Computed values

With DFT-r2SCAN, we obtain for Ti3SbO2 [P-3m1, trigonal] a mean atomic volume of 13 Å^3/atom.
With r²SCAN+rVV10, we obtain for a (101)-oriented surface of LaPdSn [Pnma, orthorhombic] an electron work function of 2.9 eV.
Calculations on Hf0.71Ti0.14Al0.09Zr0.06Ox glass with r²SCAN+rVV10 (remark: a learned potential made the glass; this method failed its lab check; its conductivities tend to be low) yield a thermal conductivity (Allen-Feldman, 100 K) of 0.393 W/(m K), a thermal conductivity (Allen-Feldman, 150 K) of 0.561 W/(m K), a thermal conductivity (Allen-Feldman, 200 K) of 0.692 W/(m K), a thermal conductivity (Allen-Feldman, 250 K) of 0.790 W/(m K), a thermal conductivity (Allen-Feldman, 400 K) of 0.952 W/(m K) and a thermal conductivity (Allen-Feldman, 500 K) of 1.00 W/(m K).
Calculations on AgCuIn2Sn2S8 [Imm2, orthorhombic] with DFT-r2SCAN yield an rms atomic displacement of silver per Cartesian direction at 298 K of 0.128 Å, an rms atomic displacement of copper per Cartesian direction at 298 K of 0.145 Å, an rms atomic displacement of indium per Cartesian direction at 298 K of 0.104 Å, an rms atomic displacement of tin per Cartesian direction at 298 K of 0.095 Å and an rms atomic displacement of sulfur per Cartesian direction at 298 K of 0.093 Å.
With r²SCAN+rVV10, we obtain for BiHfTe [R-3m, rhombohedral] an absolute value of eQV_zz/h at the hafnium nucleus of 976 MHz, a highest NQR transition frequency for Hf of 209 MHz, a tellurium electric field gradient (Vzz) of -2.86 ×10²¹ V/m² and a tellurium electric field gradient (EFG) asymmetry parameter of 0.00.
Calculations on MoMn5 [F-43m, cubic] with DFT-r2SCAN yield a mean atomic volume of 13 Å^3/atom.
With r²SCAN with HSE06 band edges, we obtain for B_Al in MgTiIrAl [F-43m, cubic] a zero-phonon line for hole capture in charge state -1 of 1.11 eV, a Franck-Condon shift dFC for capture of a hole by a center of charge -1 of 0.33 eV, a mean phonon energy of the q → q + 1 hole-capture transition with q = -1 of 19 meV, a lower bound to the Huang-Rhys S factor for hole capture at a centre in charge state -1 of 17.8, a classical activation barrier to radiationless hole capture at a centre of charge -1 of 0.46 eV and an emission peak energy for radiative hole capture in charge state -1 of 0.78 eV.
With r²SCAN+rVV10 with HSE06 band edges, we obtain for Zr on La's site in CaLaAgTe3 [P21/m] (in the growth that favours it most) a formation energy for EF in the middle of the band gap of 1.15 eV.
With DFT-r2SCAN, we obtain for KAgF3 [Pnma, orthorhombic] an elastic constant C44 of 16.2 GPa, an elastic constant C55 of 21.8 GPa and an elastic constant C66 of 11.8 GPa.
With r²SCAN+rVV10, we obtain for CeHg2I8 [C2/m] a theoretical lowest direct bandgap of 0.44 eV and a theoretical energy gap including spin-orbit interaction of 0.33 eV.
Calculations on Ca6Au2N [P21/c, monoclinic] with DFT-r2SCAN yield a nitrogen electric field gradient (Vzz) of 0.66 ×10²¹ V/m², a nitrogen electric field gradient (EFG) asymmetry parameter of 0.96, an absolute value of eQV_zz/h at the nitrogen nucleus of 0.327 MHz and a highest NQR transition frequency for N of 0.324 MHz.
With r²SCAN+rVV10, we obtain for Cs2PaO3 [Cmcm, orthorhombic] a shear modulus of 14 GPa and a Young's modulus E of 37 GPa.
Calculations on Nb9AsO25 [P4/n, tetragonal] (ε_[110] = -1.5%, uniaxial) with DFT-r2SCAN yield a me* of 1.02 m₀.
With r²SCAN+rVV10, we obtain for K3Sc3HfSe8 [R-3m, rhombohedral] an n-type DOS effective mass of 0.76 m₀, a Nc at 300 K of 1.7e+19 cm⁻³, an energy difference between the first and second conduction bands of 0.11 eV, a hole mass of 0.56 m₀, a hole density-of-states effective mass of 1.4 m₀ and a hole effective density of states (Nv) at 300 K of 4.3e+19 cm⁻³.
With DFT-HSE06, we obtain for interstitial Cl in amorphous GeO2 (mean over sites) (remark: this method missed its lab check; a learned potential made the glass) an unrelaxed charge transition level from E_VBM, 0 → -1 in the 0 geometry of 4.73 eV and an Ec − E_vert(0→-1) of 0.51 eV.
Calculations on KCaUCl6 [P-31c] with r²SCAN+U yield a U atomic magnetic moment μ(U) of 2.72 μ_B.
Calculations on ThMgIr2H6 [R-3m, rhombohedral] with r²SCAN shifted to the HSE06 gap + SOC yield a refractive index perpendicular to the c axis at 589 nm of 4.79 and a refractive index for 589 nm light polarised parallel to the c-axis of 4.25.
With mBEEF, we obtain for α-CuGaO2 a formation energy per atom of -1.5 eV/atom.
With DFT-r2SCAN, we obtain for YRhGe3 [P2/m, monoclinic] a ħω_p of 3.98 eV, a root-mean-square Fermi velocity of 5.29 ×10⁵ m/s, a resistivity–mean free path product (ρλ) of 17.8 ×10⁻¹⁶ Ω m², a minimum plasma energy ħω_p of 2.89 eV, a maximum plasma energy ħω_p of 4.52 eV and a ρλ along the most favorable axis of 15.1 ×10⁻¹⁶ Ω m².
With r²SCAN+rVV10 with HSE06 band edges, we obtain for a CoSi2 (110) [Fm-3m]/Ho2O3 (110) [Ia-3] Schottky contact (remark: this method failed a lab check: a barrier's change between two metals on one substrate; 4f levels left out) an n-type barrier height of 1.87 eV and a p-type barrier height of 3.66 eV.
Calculations on phenacite-type Ge3N4 (+2.4% shear deformation between [1-100] and [11-20]) with DFT-HSE06 (remark: doubtful: two programs disagree under PBEsol) yield a harmonic mean of the directional hole effective masses of 6.735 m₀.
Calculations on Cu3PSe2S2 [C2] with DFT-r2SCAN yield a bulk modulus K of 80 GPa.
Calculations on Ba3Pd2In9 [Immm, orthorhombic] with DFT-r2SCAN yield an elastic constant C11 of 93.4 GPa, an elastic constant C12 of 29.5 GPa, an elastic constant C13 of 30.3 GPa, an elastic constant C22 of 53.7 GPa, an elastic constant C23 of 23.9 GPa and an elastic constant C33 of 82.1 GPa.
With r²SCAN+U, we obtain for Ba3Y2Cu2PtO10 [C2/m] (temperature: 300, grain: 50) a relative weight of four-phonon processes in the scattering of heat-conducting phonons at 300 K (r2SCAN+U Boltzmann transport) of 7.3 %, a Λ50 (r2SCAN+U phonon BTE, 300 K) of 28.4 nm and a ratio of polycrystalline (50 nm grains) to single-crystal lattice thermal conductivity at 300 K in r2SCAN+U of 64.5 %.